First-principles data

Q: What does r2SCAN+rVV10 give for CsLaZn2Cl8 [R-3]?
A: The closest Zn–Cl contact distance is 2.18 Å, the closest La–Cl contact distance is 2.80 Å and the closest Cs–Cl contact distance is 3.68 Å.